Simulation summary

Formula & Symmetry & Functional & Screening wave vector [Å⁻¹] \\
\hline
Ba2S3 & I41md & a fit to the RPA's screening (on r2SCAN's bands) & 1.25 \\
S5Tl2 & P212121 & a fit to the RPA's screening (on r2SCAN's bands) & 1.21 \\
O12Pb4TiZr & Cmmm & a fit to the RPA's screening (on r2SCAN's bands) & 1.35 \\
Bi2OS2 & P4/nmm & a fit to the RPA's screening (on r2SCAN's bands) & 1.24 \\
HfOS & P4/nmm & a fit to the RPA's screening (on r2SCAN's bands) & 1.48 \\
Ga2O3 & Cc & a fit to the RPA's screening (on r2SCAN's bands) & 1.33 \\
Al3LaO8Pb2 & Pn-3m & a fit to the RPA's screening (on r2SCAN's bands) & 1.28 \\
O12Te3W & P-1 & a fit to the RPA's screening (on r2SCAN's bands) & 1.40 \\
Cs2Mg2Be3F12 & P213 & a fit to the RPA's screening (on r2SCAN's bands) & 1.41 \\